AgGaS2(101) [I-42d] covered by AgAlSe2(101) [I-42d] was studied in r²SCAN+rVV10 with dielectric-dependent hybrid r²SCAN band edges (remark: not checked against measurements), where its valence-band edge of AgAlSe2 above that of AgGaS2 equals 0.14 eV and its conduction-band edge of AgAlSe2 above that of AgGaS2 equals 0.27 eV.

monoclinic Rb2Se2O7 (C2/c) was studied in r2SCAN meta-GGA, where its energy above the convex hull equals 0.0 meV atom⁻¹, its cohesive energy per atom equals 3.61 eV per atom and its density equals 3.66 g/cm³.